DFT results

Formula, Symmetry, System, Method, Remark, Result
tetragonal OsGa3, #136, "Si substitutional on Ga, lattice site 8j, frac. coords. 0.35 0.35 0.27, grown under conditions where the defect forms most readily", r2SCAN with HSE06 band edges, -, defect formation energy E^f for a mid-gap Fermi level 0.28 eV
rhombohedral ordered Cd0.75Zn0.25S, #166, under 4 GPa pressure, DFT (PBEsol), -, strong-absorption edge at α = 10 × 10⁴ cm⁻¹ 2.656 eV; 589 nm reflectivity 31.92 %; refractive index n (λ = 589 nm) 3.596; optical constant k at λ = 589 nm 0.078; refractive index n (λ = 193 nm) 1.480; optical constant k at λ = 193 nm 2.163
Os2Be2Al, P4/mbm, -, DFT (r2SCAN), -, magnetic moment 0.00 Bohr magnetons per atom
orthorhombic PbMg2O4, #74, -, DFT (r2SCAN), with spin-orbit coupling, energy relative to the most stable decomposition products 44 meV per atom
"hexagonal Zr(10-11)/monoclinic Ba2ZnO3(001) stack, coincidence cell 3", -, -, r2SCAN+rVV10, -, shortest distance across the interface 2.00 Å; dipole potential step across the interface 1.98 eV
orthorhombic Fr2VS2, #72, -, r2SCAN+rVV10, -, principal component of the electric field gradient at the francium site -12.8 ×10²¹ V/m²; EFG asymmetry (Fr) 0.21; principal component of the electric field gradient at the vanadium site 3.35 ×10²¹ V/m²; EFG asymmetry (V) 0.17; V NQCC (absolute value) 4.21 MHz; highest zero-field quadrupole resonance frequency of the V nuclei 0.899 MHz
orthorhombic C6H8N2NiO4S, #63, -, r2SCAN+rVV10 shifted to the HSE06 gap, -, direct optical absorption onset E_onset at 1 μm⁻¹ 3.85 eV; computed onset–gap separation (E_onset − E_gap) 0.02 eV; direct optical absorption onset E_onset at 10 μm⁻¹ 3.88 eV; 589 nm absorption coefficient due to k-conserving transitions 0.00 per μm; theoretical maximum power conversion efficiency of a 0.5 μm thick solar cell from direct absorption 0.2 %
cubic MgLaScCd, #216, uniaxial strain ∥ [100]: -1%, SevenNet-0 (machine-learned potential), without LO-TO splitting, top zone-centre optical mode 156 1/cm
MnAl2TeO8, Cmmm, -, r2SCAN+U, -, energy above the hull (EAH) 40 meV per atom; ρ_calc 5.25 g/cc; SOC-corrected formation energy -2.273 eV atom⁻¹
tetragonal ZrNbSn, #139, (110) in-plane biaxial strain of +3%, MACE-MPA-0 (machine-learned potential), -, average volume per atom 22.4 Å^3/atom
tetragonal Zr2Se, #129, -, hybrid DFT (HSE06), -, computed Eg 0.00 eV
monoclinic TlV5S8, #8, -, DFT (r2SCAN), -, saturation magnetisation μ_0M_s 0.091 T
rhombohedral Mg3Au4, #148, -, DFT (r2SCAN), -, PDOS(EF) of gold 5d orbitals per eV per atom of Au 0.046
hexagonal CuRhO2, #194, temperature: 300, Boltzmann equation in the hybrid HSE06, -, "orientationally averaged κph at T = 300 K from the BTE with HSE06 force constants 118.50 W/m·K; min. principal κL (300 K, BTE, HSE06) 114.18 W/m·K; ratio of maximum to minimum directional lattice thermal conductivity at 300 K from the Boltzmann transport equation with HSE06 1.06; mean frequency-normalised phonon linewidth at 300 K from HSE06 Boltzmann transport 0.28 %; relative coherence contribution to the lattice thermal conductivity at 300 K (BTE, HSE06) 0.17 %"
trigonal AgTaSb2Te6, #147, -, r2SCAN+rVV10, -, average volume per atom 30.4 Å^3/atom
ZrO2, Pca21, Ce on Zr's site, r2SCAN with HSE06 band edges, further charges may be stable, (1−/0) level relative to the valence band maximum 3.68 eV; (1−/0) level's depth below the conduction band minimum 1.81 eV
CaErTe2, R-3m, (10-14) surface, r2SCAN+rVV10, -, electron work function 2.77 eV
orthorhombic KLi2BO3, #62, hole transport, HSE06 with spin–orbit coupling, "The holes are so heavy that they may hop rather than move in bands, which the calculation assumes", thermoelectric power at 300 K and a carrier density of 1e+18 cm⁻³ 784 μV K⁻¹; thermoelectric power at 300 K and a carrier density of 1e+19 cm⁻³ 585 μV K⁻¹; thermoelectric power at 300 K and a carrier density of 1e+20 cm⁻³ 387 μV K⁻¹; thermoelectric power at 300 K and a carrier density of 1e+21 cm⁻³ 189 μV K⁻¹
tetragonal FePt2Ni, #123, (001) in-plane biaxial strain of -0.5%, HSE03, -, frequency of the lowest Γ-point optical mode (negative values denote imaginary frequencies) 103.8 1/cm
monoclinic AgC3O5N5, #14, electron self-trapping, DFT (r2SCAN), -, polaron stabilization energy 0.36 eV; energy level below the conduction band minimum 0.82 eV; distortion energy E_dist 0.46 eV; barrier height for site-to-site hopping 0.09 eV
tetragonal RaEuFe2O5, #139, -, r2SCAN+U, -, saturation magnetisation μ_0M_s 0.043 T; spin polarisation at the Fermi level -4 %
tetragonal MgMn2S4, #141, -, DFT (r2SCAN), -, average QTAIM atomic volume of Mg 6.4 Å³; average QTAIM atomic volume of Mn 10.1 Å³; average QTAIM atomic volume of S 27.1 Å³
orthorhombic AgCrTiS4, #24, -, DFT (r2SCAN), -, antiferromagnetic ordering temperature 60 K; mean-field ordering temperature 115 K; Curie-Weiss temperature θCW 65 K; energy width of the spin-wave spectrum 38 meV; speed of the fastest magnons 4.5 km s⁻¹; minimum spin-wave velocity 2.3 km s⁻¹
orthorhombic ordered Hg0.25Zn0.75Se, #31, -, r2SCAN's bands fitted to HSE06's (with spin-orbit coupling), -, Eg used (HSE06+SOC) 1.50 eV
rutile SnO2, P42/mnm, Ga on Sn's site next to Ga on Sn's site, PBE0, the host may rearrange around Ga_Sn–Ga_Sn(+1), pair binding energy for Ga_Sn⁰ + Ga_Sn¹⁺ → (Ga_Sn–Ga_Sn)¹⁺ (isolated defects minus complex) 0.28 eV
F-43m ZnS(110) on Pm-3m KMgF3(100), -, -, r2SCAN+rVV10, -, ideal work of separation (W_sep) 0.313 J m-2; shortest distance across the interface 2.19 Å; dipole potential step across the interface 0.843 eV
monoclinic Ba6Sc2Al4O15, #13, "La substitutional on Ba, Wyckoff position 4g (0.5, 0.25, 0.58)", r2SCAN with HSE06 band edges, -, unpaired-spin count for q = +1 0.00; unpaired-spin count for q = 0 1; unpaired-spin count for q = -1 0.00
tetragonal Y2NiZnC, #123, -, DFT (r2SCAN), -, reflectance at 450 nm 49 %; reflectance at 550 nm 52 %; reflectance at 633 nm 47 %; reflectance at 650 nm 47 %
La2YC3O9F3, Amm2, -, DFT (PBEsol), -, average volume per atom 11.7 Å^3/atom
triclinic Mg2InMoO6, #1, -, r2SCAN+U, -, stiffness coefficient c24 -8.0 GPa; stiffness coefficient c25 0.7 GPa; stiffness coefficient c26 -1.6 GPa; stiffness coefficient c34 -0.3 GPa; stiffness coefficient c35 -5.9 GPa; stiffness coefficient c36 0.9 GPa
trigonal BiCo2O6, #162, -, "PBEsol+DMFT at 600 K, paramagnetic", -, DFT+DMFT mass enhancement factor 1.69; Sommerfeld coefficient γ per formula unit from DMFT 47.5 mJ/(mol K²); equal-time local moment from DMFT 1.456 μ_B; long-time local moment from DMFT 0.49 μ_B; computed paramagnetic-phase band gap from dynamical mean-field theory 0.0 eV
a-Zr2Al2O7, -, "H at an interstitial site, average over sites", hybrid DFT (HSE06), this method missed its lab check; a learned potential made the glass, "E_vert(-1→0) referenced to the valence band maximum 0.20 eV; vertical transition level (-1 → 0), depth below the conduction band minimum 5.14 eV"